1. Ga7Fe13Mn5Ge3 in Pmm2, orthorhombic: DFT (r2SCAN) unit cell volume 359.8 Å³, number of formula units Z 1
2. Sn4ZnRh2 in R-3m, rhombohedral: DFT (r2SCAN) cell volume (hexagonal axes) 437.2 Å³, number of formula units Z 3, volume per atom 20.82 Å³
3. TiCe2O6 in P-3m1, trigonal: BLYP+U volume of the unit cell 116.8 Å³, number of atoms in the cell 9, volume per atom 12.98 Å³
4. K4HfCO6 in Imm2: DFT (PBEsol) volume of the conventional unit cell 417.7 Å³, number of formula units Z 2
5. AgNaO in Cmme, orthorhombic: DFT (PBEsol) unit cell volume (Z = 4) 181.6 Å³
6. ordered Sn0.2Si0.8C in R3m, rhombohedral: DFT (PBE) unit cell volume (hexagonal axes) 348.1 Å³, number of atoms in the cell 30, volume per atom 11.60 Å³
7. KLiGeF6 in P312: PET-MAD-S 1.6 (machine-learned potential) cell volume V (Z = 1) 128.6 Å³
8. Ti5Cr in Cmmm: PET-OMat-S (machine-learned potential) volume of the unit cell (Z = 2) 194.6 Å³
9. NiPS4 in P-1, triclinic: r2SCAN+rVV10 cell volume V (Z = 2) 289.4 Å³
10. MgBe2N2 in P-3m1: r2SCANh unit cell volume 37.60 Å³, number of atoms in the cell 5, volume per atom 7.520 Å³
11. ordered In0.5Ga0.5N in P-4m2, tetragonal: DFT (LDA) volume of the conventional unit cell (4 atoms) 52.40 Å³
12. VTl3Se4 in I-43m, cubic: hybrid DFT (HSE06) cell volume V 487.7 Å³, number of formula units Z 2
13. Ta2Zr6BaSb4S24 in P-31m, trigonal: DFT (r2SCAN) cell volume (37 atoms) 1093 Å³
14. MoAs2 in C2/m: DFT (PBEsol) unit cell volume 199.1 Å³, number of atoms in the cell 12
15. RaZn2As2 in I4/mmm: r2SCAN+rVV10 unit-cell volume (10 atoms) 235.4 Å³
16. InBSb2 in P-4m2, tetragonal: DFT (PBEsol) volume of the conventional unit cell (4 atoms) 101.7 Å³, volume per atom 25.42 Å³